Calculated properties

K2Ca3Br8 (C2/m), start: HSE06; G0W0@HSE06; minimum direct G0W0 band gap (HSE06 starting point): 7.81 eV; excess of the smallest direct quasiparticle bandgap over the fundamental one in one-shot GW from HSE06: 0.09 eV